{"formula": "Cd2Ge2PSb3", "sg": "C2", "xc": "r²SCAN", "volume of the conventional unit cell (16 atoms) [Å³]": 464.8}